Computed values

r²SCAN gives Ba2ZrTaO6 [Fm-3m] (on the lattice of Ba2TiTaO6) an electron-phonon coupling constant λ of 0.184 and an electrons' mean free path at 300 K of 17.73 nm.